Calculations on BaAg2Te2 [P-3m1] with r2SCAN+rVV10 yield a mean Bader basin volume (Ag) of 24.3 Å³, a mean Bader basin volume (Ba) of 27.9 Å³ and a mean Bader basin volume (Te) of 38.7 Å³.

Calculations on ThSe2Cl2 [C2/m] with r2SCAN+rVV10 yield a formation energy of -1.89 eV per atom.

With mBJ, we obtain for FrTl2TaO4 [I-42m] an electron effective mass of 0.51 electron masses.

With r2SCAN, we obtain for α-lanthanum sesquisulfide a computed band gap of 1.35 eV. Experimentally, La2S3 (phase not stated) has a band gap of 2.8 eV.

With r2SCAN, we obtain for the (110) surface plane of neodymium rhodium carbide (NdRh3C) [Pm-3m] (half a plane of Rh termination above NdRhC) a surface energy of 1.77 J/m².

Calculations on PZT 25/75 [I4mm] with r2SCAN yield an energy above hull of 17 meV/atom, a cohesive energy of 5.83 eV/atom, a density of 7.77 g/cm³ and a formation energy with spin-orbit coupling of -2.513 eV/atom.

Calculations on strontium silver gallium nitride (Sr2AgGaN) [P21/m] with r2SCAN yield a mean Bader basin volume (Sr) of 20.6 Å³, a mean Bader basin volume (Ag) of 38.2 Å³, a mean Bader basin volume (Ga) of 22.1 Å³ and a mean Bader basin volume (N) of 19.8 Å³.

Calculations on rock-salt tin(II) telluride with rev-vdW-DF2 yield a density of 6.33 g/cm³, an energy above competing phases of -61 meV/atom and a states at Fermi level of 0.00 per eV per atom. As measured, it has a density of 6.445 g/cm³ (single crystal, 300 K).

With PBEsol, we obtain for CoLi2Ba2O2Se2 [I4/mmm] a lowest optical phonon at the zone centre (negative if imaginary) of 74.52 cm⁻¹.

With r2SCAN+rVV10, we obtain for Ge19Te81 glass (remark: a learned potential made the glass; its conductivities tend to be high) a Cahill-Pohl minimum thermal conductivity at 300 K of 0.23 W/(m K), a Cahill-Pohl minimum thermal conductivity at high temperature of 0.23 W/(m K), a longitudinal speed of sound of 2.16 km/s and a transverse speed of sound of 1.13 km/s.

With r2SCAN, we obtain for the (100) surface plane of copper tin arsenide (CuSn2As3) [Cc] a surface energy of 0.65 J/m².

With r2SCAN with spin–orbit coupling, we obtain for Ca3LiP2H [Pnma] a valence spin splitting of 0.00 meV, a valence spin splitting coefficient α of 0.00 eV Å, a conduction spin splitting of 0.00 meV and a conduction spin splitting coefficient α of 0.00 eV Å.